Simulation summary

When Al_Sn in Mo3SnS6Se2 (space group P3m1) (sublattice concentration 1/4) is calculated with rVV10, the ΔE_sub is -2.11 eV.